formula & space group & functional & result \\
\hline
Cu2RhCoSc4 & R-3m, rhombohedral & DFT (r2SCAN) & energy above hull 22 meV/atom; cohesive energy 4.72 eV/atom; states at Fermi level 0.60 per eV per atom; unenhanced Sommerfeld coefficient 11.36 mJ/(mol K²); density 5.88 g/cm³ \\
tetragonal V$_4$W & I4/m, No. 87 & PBEsol+DMFT & electronic heat capacity coefficient γ 19.980 mJ/(mol K²) \\
tetragonal Rh$_4$Pd$_5$Si$_4$ & I4/m, No. 87 & DFT (r2SCAN) & energy above hull 98 meV/atom; cohesive energy 5.30 eV/atom; states at Fermi level 0.54 per eV per atom; unenhanced Sommerfeld coefficient 16.4 mJ/(mol K²); density 9.75 g/cm³ \\
Fe6IrPt5 & Immm & DFT (r2SCAN) & energy above hull 13 meV/atom; cohesive energy 5.60 eV/atom; states at Fermi level 0.36 per eV per atom; unenhanced Sommerfeld coefficient 10.2 mJ/(mol K²); density 15.05 g/cm³; formation energy with spin-orbit coupling -0.294 eV/atom \\